We ran r2SCAN with HSE06 band edges on Zn on In's site in cubic ZnIn2S4 [Fd-3m] (in the growth that favours it most) and found that its formation energy ΔE_f with the Fermi level at the center of the bandgap is 1.07 eV.
We ran r2SCAN+rVV10 with HSE06 band edges on the V_S defect in Ge3SeS2 [P2_1/m] (at (0.73, 0.25, 0.95), Wyckoff 2e, for the growth condition that minimizes the defect's E_f) (remark: further charges may be stable) and found that its formation energy ΔE_f with the Fermi level at the center of the bandgap is 1.56 eV.
We ran r2SCAN with HSE06 band edges on the V_Cd defect in CdZn3S4 [P-43m] (growth conditions giving the lowest defect formation energy) (remark: further charges may be stable) and found that its formation energy ΔE_f with the Fermi level at the center of the bandgap is 1.50 eV.
When the Al_Zn defect in CdZn3O4 [Pmn2_1] (Wyckoff 2a (0, 0.82, 0.5), at the chemical potential limit that most favors the defect) is calculated with r2SCAN with HSE06 band edges (remark: further charges may be stable), the formation energy ΔE_f with the Fermi level at the center of the bandgap is -1.08 eV.
We ran r2SCAN with HSE06 band edges on the H_i defect in HfZrO4 [P-1] (growth conditions giving the lowest defect formation energy) and found that its formation energy ΔE_f with the Fermi level at the center of the bandgap is 0.83 eV.
We ran r2SCAN+rVV10 with HSE06 band edges on Sn on In's site in zinc-blende InAs [F-43m] (in the growth that favours it most) (remark: further charges may be stable) and found that its formation energy ΔE_f with the Fermi level at the center of the bandgap is -0.27 eV.
When the F_Se defect in ZnAlPSe [R3m] (growth conditions giving the lowest defect formation energy) is calculated with r2SCAN with HSE06 band edges, the formation energy ΔE_f with the Fermi level at the center of the bandgap is 1.66 eV.
When the Mg_In defect in CuAu-I InAlAs2 (growth conditions giving the lowest defect formation energy) is calculated with r2SCAN+rVV10 with HSE06 band edges, the formation energy ΔE_f with the Fermi level at the center of the bandgap is 0.26 eV.
When the Br_Se defect in SrTeSe2 [Pm] (2c position, (x, y, z) = (0.51, 0.25, 0.14), growth chemical potentials minimizing the defect's E_form) is calculated with r2SCAN+rVV10 with HSE06 band edges, the formation energy ΔE_f with the Fermi level at the center of the bandgap is 0.64 eV.
When Te vacancy in GaGeTe [R-3m] (in the growth that favours it most) is calculated with r2SCAN+rVV10 with HSE06 band edges, the formation energy ΔE_f with the Fermi level at the center of the bandgap is 1.89 eV.
When a Ce substitutional on Bi in tetradymite (Bi2Te2S) (optimal growth conditions for forming the defect) is calculated with r2SCAN+rVV10 with HSE06 band edges (remark: further charges may be stable), the formation energy ΔE_f with the Fermi level at the center of the bandgap is 0.96 eV.
We ran r2SCAN+rVV10 with HSE06 band edges on the Co_Sc defect in CuScSb2S5 [Cmc2_1] (growth conditions giving the lowest defect formation energy) and found that its formation energy ΔE_f with the Fermi level at the center of the bandgap is 0.98 eV.